Simulation summary

monoclinic Y₅Pt₂Ge₅ (space group C2/m) by r²SCAN → ΔE_hull 94 meV/atom, E_coh per atom 5.29 eV/atom, density of states at the Fermi level 0.32 per eV per atom, bare electronic specific heat coefficient γ 9.1 mJ/(mol K²), crystal density 7.52 g/cm^3, heat of formation with spin-orbit effects included -1.009 eV/atom
tetragonal Ni₆SnTe₂ (space group I4mm) by r²SCAN → ΔE_hull 38 meV/atom, E_coh per atom 4.11 eV/atom, density of states at the Fermi level 0.56 per eV per atom, bare electronic specific heat coefficient γ 11.79 mJ/(mol K²), crystal density 8.86 g/cm^3, heat of formation with spin-orbit effects included -0.139 eV/atom